Calculated properties

formula  space group  method  conventional cell volume [Å³]  number of atoms in the cell
Ru₃Ta₂  Fmmm  PET-OMat-S (machine-learned potential)  317.7  20